Simulation summary

We ran r²SCAN+rVV10 on monoclinic C8H6O3W in P2_1/c and found that its mean Bader basin volume V_Bader of W is 14.1 Å3, its mean Bader basin volume V_Bader of H is 6.7 Å3, its mean Bader basin volume V_Bader of C is 11.1 Å3 and its mean Bader basin volume V_Bader of O is 18.9 Å3.
When tetragonal AgIrBa2N in P4/mmm is calculated with r²SCAN+rVV10, the mean Bader basin volume V_Bader of Ba is 26.1 Å3, the mean Bader basin volume V_Bader of Ir is 27.9 Å3, the mean Bader basin volume V_Bader of Ag is 32.3 Å3 and the mean Bader basin volume V_Bader of N is 12.2 Å3.
We ran DFT (r2SCAN) on MgNiPd2 in P4/mmm and found that its mean Bader basin volume V_Bader of Mg is 5.1 Å3, its mean Bader basin volume V_Bader of Ni is 12.2 Å3 and its mean Bader basin volume V_Bader of Pd is 19.4 Å3.
We ran r²SCAN+U+rVV10 on CsKMnCl4 in P21/m and found that its mean Bader basin volume V_Bader of Cs is 38.5 Å3, its mean Bader basin volume V_Bader of K is 21.5 Å3, its mean Bader basin volume V_Bader of Mn is 13.4 Å3 and its mean Bader basin volume V_Bader of Cl is 34.9 Å3.
When TiNbSnC in P63mc is calculated with DFT (r2SCAN), the mean Bader basin volume V_Bader of Ti is 9.8 Å3, the mean Bader basin volume V_Bader of Nb is 14.0 Å3, the mean Bader basin volume V_Bader of Sn is 24.6 Å3 and the mean Bader basin volume V_Bader of C is 12.6 Å3.
When YFeNi2 in P63/mmc is calculated with DFT (r2SCAN), the mean Bader basin volume V_Bader of Y is 15.7 Å3, the mean Bader basin volume V_Bader of Fe is 15.4 Å3 and the mean Bader basin volume V_Bader of Ni is 16.9 Å3.
When tetragonal PtNiSr2N in P4/mmm is calculated with DFT (r2SCAN), the mean Bader basin volume V_Bader of Sr is 17.7 Å3, the mean Bader basin volume V_Bader of Ni is 17.3 Å3, the mean Bader basin volume V_Bader of Pt is 33.5 Å3 and the mean Bader basin volume V_Bader of N is 13.7 Å3.
When tetragonal AlScLa in P4/nmm is calculated with DFT (r2SCAN), the mean Bader basin volume V_Bader of La is 32.9 Å3, the mean Bader basin volume V_Bader of Sc is 15.4 Å3 and the mean Bader basin volume V_Bader of Al is 31.1 Å3.
When monoclinic ZrAuRbTe3 in P2_1/m is calculated with r²SCAN+rVV10, the mean Bader basin volume V_Bader of Rb is 28.2 Å3, the mean Bader basin volume V_Bader of Au is 24.4 Å3, the mean Bader basin volume V_Bader of Zr is 14.8 Å3 and the mean Bader basin volume V_Bader of Te is 40.7 Å3.
We ran DFT (r2SCAN) on orthorhombic GaPd5Sc6 in Cmmm and found that its mean Bader basin volume V_Bader of Sc is 11.1 Å3, its mean Bader basin volume V_Bader of Pd is 25.4 Å3 and its mean Bader basin volume V_Bader of Ga is 23.3 Å3.
When Fe3Sn2 in Pnma is calculated with DFT (r2SCAN), the mean Bader basin volume V_Bader of Fe is 13.0 Å3 and the mean Bader basin volume V_Bader of Sn is 20.9 Å3.
We ran DFT (r2SCAN) on InCr2S4 in Fd-3m and found that its mean Bader basin volume V_Bader of In is 20.2 Å3, its mean Bader basin volume V_Bader of Cr is 10.3 Å3 and its mean Bader basin volume V_Bader of S is 24.8 Å3.
When rhombohedral AlIn3Na4S8 in R-3m is calculated with DFT (r2SCAN), the mean Bader basin volume V_Bader of Na is 9.2 Å3, the mean Bader basin volume V_Bader of In is 14.8 Å3, the mean Bader basin volume V_Bader of Al is 5.2 Å3 and the mean Bader basin volume V_Bader of S is 29.7 Å3.
When CsK2NpO4 in C2/m is calculated with r²SCAN+U, the mean Bader basin volume V_Bader of Cs is 34.0 Å3, the mean Bader basin volume V_Bader of K is 20.3 Å3, the mean Bader basin volume V_Bader of Np is 16.0 Å3 and the mean Bader basin volume V_Bader of O is 16.6 Å3.
When orthorhombic MoV12Si3 in Pmmm is calculated with DFT (r2SCAN), the mean Bader basin volume V_Bader of V is 11.3 Å3, the mean Bader basin volume V_Bader of Mo is 19.6 Å3 and the mean Bader basin volume V_Bader of Si is 17.8 Å3.
We ran r²SCAN+rVV10 on C16H10N4O2 in P-1 and found that its mean Bader basin volume V_Bader of C is 10.0 Å3, its mean Bader basin volume V_Bader of H is 6.4 Å3, its mean Bader basin volume V_Bader of O is 18.4 Å3 and its mean Bader basin volume V_Bader of N is 12.6 Å3.